First-principles data

- Al4PdAg3Mg2 (space group P1, no. 1), +0.8% [100] uniaxial strain: GGA-PBEsol average DOS within approximately ±0.2 eV of the Fermi level 0.286 states/eV per atom, E_strain 0.403 meV per atom, tension-positive uniaxial stress 0.731 GPa
- RbSbS2 (space group P-1, no. 2), n-type carriers: HSE06 + spin-orbit coupling thermopower at 300 K for a doping level of 1e+18 cm⁻³ -635 μV K⁻¹, thermopower at 300 K for a doping level of 1e+19 cm⁻³ -437 μV K⁻¹, thermopower at 300 K for a doping level of 1e+20 cm⁻³ -243 μV K⁻¹, thermopower at 300 K for a doping level of 1e+21 cm⁻³ -73 μV K⁻¹
- Au(110)/Bi12SiO20(110) stack: r2SCAN+rVV10 with HSE06 band edges (remark: this method failed a lab check: a barrier's change between two metals on one substrate) p-type Schottky barrier height 2.35 eV
- Cu2BiLaO2Se2 (space group P4mm, no. 99), O-site vacancy (V_O): r2SCAN with HSE06 band edges (remark: further charges may be stable) E(+2/0) - E_VBM 0.63 eV, E_CBM - E(+2/0) 0.38 eV